Simulation summary

A Zn monovacancy (V_{Zn}) in double perovskite lanthanum zinc titanate (under the most favorable growth conditions for the defect) was studied in r2SCAN with HSE06 band edges (remark: further charges may be stable), where its formation energy (charge +4, Fermi level at VBM) equals 1.73 eV, its formation energy (charge +2, Fermi level at VBM) equals 2.09 eV, its formation energy (charge +1, Fermi level at VBM) equals 3.06 eV, its formation energy (charge 0, Fermi level at VBM) equals 4.04 eV and its formation energy (charge -2, Fermi level at VBM) equals 5.11 eV.
Within r2SCAN with HSE06 band edges, As replacing Ge (As_{Ge}) in hexagonal germanium dioxide (under the most favorable growth conditions for the defect) is found to have a formation energy (charge +1, Fermi level at VBM) of -3.03 eV, a formation energy (charge 0, Fermi level at VBM) of 1.44 eV and a formation energy (charge -1, Fermi level at VBM) of 5.28 eV.
Cu on the Ag site (Cu_{Ag}) in In2CuAgS4 (I-42m, tetragonal) (under the most favorable growth conditions for the defect) was studied in r2SCAN with HSE06 band edges, where its formation energy (charge 0, Fermi level at VBM) equals 0.03 eV.
Within r2SCAN with HSE06 band edges, a Cd monovacancy (V_{Cd}) in CdMg2S3 (Fdd2, orthorhombic) (under the most favorable growth conditions for the defect) (remark: further charges may be stable) is found to have a formation energy (charge +4, Fermi level at VBM) of 0.78 eV, a formation energy (charge +3, Fermi level at VBM) of 0.82 eV, a formation energy (charge +2, Fermi level at VBM) of 1.01 eV, a formation energy (charge +1, Fermi level at VBM) of 2.37 eV, a formation energy (charge 0, Fermi level at VBM) of 3.13 eV and a formation energy (charge -1, Fermi level at VBM) of 3.97 eV.
O replacing S (O_{S}) in AuAsS (Pca21, orthorhombic) (under the most favorable growth conditions for the defect) was studied in r2SCAN+rVV10 with HSE06 band edges, where its formation energy (charge 0, Fermi level at VBM) equals 1.23 eV, its formation energy (charge -1, Fermi level at VBM) equals 2.49 eV and its formation energy (charge -2, Fermi level at VBM) equals 3.16 eV.
Interstitial Se in Hf2N2Se (P63/mmc) (in the growth that favours it most) was studied in r2SCAN with HSE06 band edges (remark: further charges may be stable), where its formation energy (charge +3, Fermi level at VBM) equals 5.28 eV, its formation energy (charge +2, Fermi level at VBM) equals 5.01 eV, its formation energy (charge +1, Fermi level at VBM) equals 5.73 eV and its formation energy (charge 0, Fermi level at VBM) equals 6.32 eV.
Within r2SCAN with HSE06 band edges, a B monovacancy (V_{B}) in BaHfB2O6 (R-3c, rhombohedral) (under the most favorable growth conditions for the defect) (remark: further charges may be stable) is found to have a formation energy (charge +2, Fermi level at VBM) of 1.22 eV, a formation energy (charge +1, Fermi level at VBM) of 2.32 eV, a formation energy (charge 0, Fermi level at VBM) of 4.50 eV, a formation energy (charge -1, Fermi level at VBM) of 6.65 eV, a formation energy (charge -2, Fermi level at VBM) of 9.39 eV and a formation energy (charge -3, Fermi level at VBM) of 12.15 eV.
Si on As's site in chalcopyrite BeSiAs2 (I-42d) (in the growth that favours it most) was studied in r2SCAN with HSE06 band edges, where its formation energy (charge 0, Fermi level at VBM) equals 1.48 eV and its formation energy (charge -1, Fermi level at VBM) equals 1.72 eV.
A Te monovacancy (V_{Te}) in sulvanite-type copper tantalum telluride (under the most favorable growth conditions for the defect) was studied in r2SCAN+rVV10 with HSE06 band edges, where its formation energy (charge +2, Fermi level at VBM) equals 3.06 eV, its formation energy (charge +1, Fermi level at VBM) equals 2.77 eV, its formation energy (charge 0, Fermi level at VBM) equals 3.26 eV, its formation energy (charge -1, Fermi level at VBM) equals 4.67 eV and its formation energy (charge -2, Fermi level at VBM) equals 6.60 eV.
Cl on O's site in zircon-type YAsO4 (I41/amd) (in the growth that favours it most) was studied in r2SCAN with HSE06 band edges (remark: further charges may be stable), where its formation energy (charge +1, Fermi level at VBM) equals -0.57 eV, its formation energy (charge 0, Fermi level at VBM) equals 3.10 eV and its formation energy (charge -1, Fermi level at VBM) equals 6.60 eV.
Cl replacing Se (Cl_{Se}) in Ga7Se10 (R32, rhombohedral) (defect on 9d at 0.59, 0, 0, under the growth conditions where it forms most easily) was studied in r2SCAN+rVV10 with HSE06 band edges (remark: further charges may be stable), where its formation energy (charge +1, Fermi level at VBM) equals -0.40 eV, its formation energy (charge 0, Fermi level at VBM) equals 1.33 eV and its formation energy (charge -1, Fermi level at VBM) equals 3.04 eV.
Within r2SCAN with HSE06 band edges, an interstitial H atom (H_{i}) in BeHgS2 (I-42d, tetragonal) (under the most favorable growth conditions for the defect) is found to have a formation energy (charge +1, Fermi level at VBM) of 0.01 eV and a formation energy (charge -1, Fermi level at VBM) of 4.46 eV.
An Ag monovacancy (V_{Ag}) in SnCdAg2Se3S (Cm, monoclinic) (under the most favorable growth conditions for the defect) was studied in r2SCAN+rVV10 with HSE06 band edges, where its formation energy (charge +1, Fermi level at VBM) equals 1.09 eV, its formation energy (charge 0, Fermi level at VBM) equals 0.81 eV and its formation energy (charge -1, Fermi level at VBM) equals 0.86 eV.
Pb replacing Bi (Pb_{Bi}) in Bi2NdO4Br (P4/mmm, tetragonal) (under the most favorable growth conditions for the defect) was studied in r2SCAN with HSE06 band edges, where its formation energy (charge 0, Fermi level at VBM) equals 0.77 eV and its formation energy (charge -1, Fermi level at VBM) equals 1.43 eV.
Within r2SCAN with HSE06 band edges, O on P's site in BeSiAsP (Cc) (in the growth that favours it most) is found to have a formation energy (charge +1, Fermi level at VBM) of 2.44 eV, a formation energy (charge 0, Fermi level at VBM) of 3.49 eV and a formation energy (charge -1, Fermi level at VBM) of 4.74 eV.
Br on Te's site in BiGeTe3 (P-31m) (in the growth that favours it most) was studied in r2SCAN+rVV10 with HSE06 band edges, where its formation energy (charge +1, Fermi level at VBM) equals 0.33 eV, its formation energy (charge 0, Fermi level at VBM) equals 1.00 eV and its formation energy (charge -1, Fermi level at VBM) equals 1.21 eV.